crystal; space group; method; remark; log moment slope with log volume; hydrostatic bulk modulus [GPa]
ErTi2Ga4; I4/mmm; DFT-r2SCAN; 4f moments left out; 1.25; 104
LaMnCo2; R-3m; DFT-r2SCAN; -; 0.82; 67.6